InTl2 (I4/mmm, #139) by isotropic Eliashberg theory in r2SCAN => superconducting critical temperature Tc from the isotropic Eliashberg equations 3.8 K
Be2PdIr (Fm-3m, #225) by isotropic Eliashberg theory in PBEsol => superconducting critical temperature Tc from the isotropic Eliashberg equations 0.0 K
rock-salt NbC (Fm-3m, #225) by isotropic Eliashberg theory in PBEsol => superconducting critical temperature Tc from the isotropic Eliashberg equations 11.3 K [measured: superconducting temperature 12 K (cubic, high density pressed powder, heated to 2600 C)]
MoH2 (Fm-3m, #225) by isotropic Eliashberg theory in r2SCAN => superconducting critical temperature Tc from the isotropic Eliashberg equations 11.7 K
Be2CuPt (Fm-3m, #225) by isotropic Eliashberg theory in PBEsol => superconducting critical temperature Tc from the isotropic Eliashberg equations 1.1 K
NaLi2P2 (I4/mmm) by isotropic Eliashberg theory in PBEsol => superconducting critical temperature Tc from the isotropic Eliashberg equations 0.0 K
Cu2LiSi (Fm-3m, #225) by isotropic Eliashberg theory in PBEsol => superconducting critical temperature Tc from the isotropic Eliashberg equations 0.0 K
AuRaH2 (I4/mcm, #140) by isotropic Eliashberg theory in PBEsol => superconducting critical temperature Tc from the isotropic Eliashberg equations 3.7 K
SnInRh (F-43m, #216) by isotropic Eliashberg theory in PBEsol => superconducting critical temperature Tc from the isotropic Eliashberg equations 1.0 K
Ga2Mg (Cmcm, #63) by isotropic Eliashberg theory in PBEsol => superconducting critical temperature Tc from the isotropic Eliashberg equations 5.2 K
ThLa2 (I4/mmm, #139) by isotropic Eliashberg theory in PBEsol => superconducting critical temperature Tc from the isotropic Eliashberg equations 2.5 K
IrMoTi2 (Fm-3m, #225) by isotropic Eliashberg theory in PBEsol => superconducting critical temperature Tc from the isotropic Eliashberg equations 1.8 K
CaZrHg6 (Fm-3m) by isotropic Eliashberg theory in PBEsol => superconducting critical temperature Tc from the isotropic Eliashberg equations 1.8 K
PbK8 (R-3, #148) by isotropic Eliashberg theory in PBEsol => superconducting critical temperature Tc from the isotropic Eliashberg equations 0.0 K
Ni2In3 (P-3m1) by isotropic Eliashberg theory in PBEsol => superconducting critical temperature Tc from the isotropic Eliashberg equations 0.0 K
HfTiZn (I4mm) by isotropic Eliashberg theory in PBEsol => superconducting critical temperature Tc from the isotropic Eliashberg equations 2.1 K
BeLiGe (F-43m, #216) by isotropic Eliashberg theory in PBEsol => superconducting critical temperature Tc from the isotropic Eliashberg equations 2.9 K
CdAgSb (F-43m, #216) by isotropic Eliashberg theory in PBEsol => superconducting critical temperature Tc from the isotropic Eliashberg equations 1.1 K
Ga4SrBa (P6/mmm, #191) by isotropic Eliashberg theory in PBEsol => superconducting critical temperature Tc from the isotropic Eliashberg equations 0.9 K